Computed values

Within PBE+U, monoclinic Cr<sub>2</sub>MnAl<sub>3</sub>O<sub>9</sub> (P2<sub>1</sub>) is found to have a conventional cell volume (30 atoms) of 318.9 Å³.
Within PET-OMat-S (machine-learned potential), PtNi4 (R-3m) is found to have a conventional cell volume (hexagonal axes, Z = 3) of 180.6 Å³.
tetragonal NbPdNO (P4/nmm) was studied in LDA, where its conventional cell volume (Z = 2) equals 83.23 Å³.
Within r²SCAN, tetragonal BaSiI (I-42m) is found to have a conventional cell volume of 965.0 Å³ and a number of atoms in the cell of 24.
Within PBEsol, cubic NbPtNi<sub>4</sub> (F-43m) is found to have a conventional cell volume of 288.0 Å³, a number of formula units Z of 4 and a volume per atom of 12.00 Å³.
Within r2SCAN+rVV10, rhombohedral Ta<sub>2</sub>CBr<sub>2</sub> (R-3m) is found to have a conventional cell volume (hexagonal axes, Z = 3) of 260.4 Å³.
CsCl-type LaIn (Pm-3m) was studied in r²SCAN, where its conventional cell volume equals 61.94 Å³, its number of atoms in the cell equals 2 and its volume per atom equals 30.97 Å³.
monoclinic LiNiFe<sub>3</sub>O<sub>6</sub> (C2) was studied in r2SCAN+U, where its conventional cell volume equals 220.7 Å³ and its number of atoms in the cell equals 22.
Within r²SCAN, cubic ZrRhSb (F-43m) is found to have a conventional cell volume (Z = 4) of 250.0 Å³.
Within PBEsol, rhombohedral Sr<sub>3</sub>LaY<sub>3</sub>O<sub>9</sub> (R3) is found to have a conventional cell volume (hexagonal axes) of 787.8 Å³ and a number of atoms in the cell of 48.
tetragonal thallium monoselenide was studied in rev-vdW-DF2, where its conventional cell volume (16 atoms) equals 459.4 Å³.
orthorhombic CsCuO (Cmcm) was studied in r2SCAN+rVV10, where its conventional cell volume equals 302.2 Å³, its number of atoms in the cell equals 12 and its volume per atom equals 25.18 Å³.